Computed values

K2NaPO4 [No. 121] was studied in r²SCAN+rVV10, where its unit-cell volume (Z = 2) equals 253.1 Å³ and its volume per atom equals 15.82 Å³.
Within AM05, ScZr3S [Pm-3m] is found to have a unit-cell volume (Z = 1) of 112.3 Å³.
Cs2ZnAt4 [No. 11] was studied in r²SCAN+rVV10, where its unit-cell volume (14 atoms) equals 674.4 Å³.
Ga4Te2SeS [No. 156] was studied in PET-MAD-S 1.6+D3(BJ) (machine-learned potential), where its unit-cell volume (8 atoms) equals 211.8 Å³.
Within PBEsol, TiCrNiAl [No. 216] is found to have a unit-cell volume of 204.3 Å³ and a number of formula units Z of 4.
ZrIrCuIn [No. 216] was studied in optB88-vdW, where its unit-cell volume equals 277.4 Å³ and its number of atoms in the cell equals 16.
LiSrAs [P4/nmm] was studied in PBE, where its unit-cell volume equals 141.7 Å³ and its number of formula units Z equals 2.
Within HSE06, Mg4HgSe2Te3 [No. 44] is found to have a unit-cell volume of 618.1 Å³ and a number of formula units Z of 2.